DFT (PBE) gives AgCuS in Cmcm a M_tot of 0.00 μB per formula unit. r2SCAN+rVV10 gives Cs2TeO4 in Pnma a net magnetic moment of 0.00 μB per formula unit. r2SCAN meta-GGA gives orthorhombic RbPd2 in Cmcm a total spin moment of 0.00 μB per formula unit. r2SCAN meta-GGA predicts that tetragonal LaMg4Cu2 in P4_2/mnm has a magnetic moment of 0.00 μB/formula unit.